First-principles data

Calculations on RbUI4 in C2/m with r2SCAN+rVV10 yield an effective mass of electrons along the crystallographic b axis of 0.56 m_e, an electron effective mass at 4° from the a axis of 3.2 m_e and an electron mass 4° off the ab-plane normal of 44 m_e. Calculations on La2MnAlS6 in P21/c with r²SCAN yield a Weiss temperature θ$_{W}$ of -9.8 K. Calculations on monoclinic PtAg$_{2}$Au$_{6}$ in C2/m, no. 12 with r²SCAN yield a Pt–Au nearest-neighbor distance of 2.82 Å, a NN Au–Au separation of 2.83 Å and an Ag–Au nearest-neighbor distance of 2.84 Å. With r2SCAN + spin-orbit coupling, we obtain for Cs2Hg6S7 in P42nm a r2SCAN band gap with spin-orbit coupling of 0.98 eV. Experimentally, it has a band gap of 1.63 eV (tetragonal). Calculations on orthorhombic La$_{2}$AgAu in Pmc2$_{1}$, no. 26 with r²SCAN yield an average volume of lanthanum atoms by Bader partitioning of 25.4 Å³, an average volume of silver atoms by Bader partitioning of 29.3 Å³ and an average volume of gold atoms by Bader partitioning of 32.3 Å³. Calculations on Mn3As in Cmcm with r²SCAN yield a ħω_p of 2.23 eV, a r.m.s. Fermi speed of 2.29 ×10⁵ m/s, an electrical resistivity times electron MFP of 24.1 ×10⁻¹⁶ Ω m², a minimum plasma energy ħω_p of 0.56 eV, a highest plasma frequency ω$_{p}$ in any direction of 2.74 eV and a ρ$_{0λ}$ along the best axis of 16.3 ×10⁻¹⁶ Ω m². Calculations on K4MnSc3Te8 in R-3m with r2SCAN+rVV10 yield an average partial charge on potassium by Bader partitioning of 0.78 e, an average partial charge on manganese by Bader partitioning of 1.03 e, an average partial charge on scandium by Bader partitioning of 1.72 e and an average partial charge on tellurium by Bader partitioning of -1.16 e. With HSE06, we obtain for orthorhombic Y$_{4}$Ga$_{2}$O$_{9}$ in Pbcn, no. 60 a theoretical electronic band gap of 5.22 eV. With HSE06 + spin-orbit coupling, we obtain for electrons in Cu2HgGeTeSe3 in Cm a thermopower S with 1e+18 carriers/cm³ at 300 K of -161 uV/K, a thermopower S with 1e+19 carriers/cm³ at 300 K of -94 uV/K and a thermopower S with 1e+20 carriers/cm³ at 300 K of -36 uV/K. Calculations on amorphous Zr39La22Si20Y19 oxide with r2SCAN+rVV10 (remark: a learned potential made the glass; this method failed its lab check; its conductivities tend to be low) yield a thermal conductivity (Allen-Feldman, 600 K) of 0.924 W/mK. With r²SCAN, we obtain for hexagonal AgGa$_{3}$Al in P6$_{3}$mc, no. 186 a DOS at the Fermi level of 0.32 per eV per atom. With r2SCAN+rVV10, we obtain for TiO$_{2}$ (112) [I4$_{1}$/amd] on top of cubic TlBr (100) a W$_{sep}$ of 0.265 J m-2, a minimum atom–atom distance between film and substrate of 2.85 Å and an interface dipole of 0.562 eV.